DFT results

PBEsol+D3(BJ) run on stannite-type CuZn2InS4 finished: cell volume V (16 atoms) = 312.8 Å³
MACE-MPA-0 (machine-learned potential) run on Pb2P2O7 (P21/c) finished: cell volume V = 374.6 Å³, number of formula units Z = 2
r²SCAN run on barium platinum tin germanide BaPtSn2Ge (I4mm) finished: cell volume V (10 atoms) = 251.9 Å³
r²SCAN+rVV10 run on LiNi2IO6 (R3) finished: unit cell volume (hexagonal axes, 30 atoms) = 308.6 Å³, volume per atom = 10.29 Å³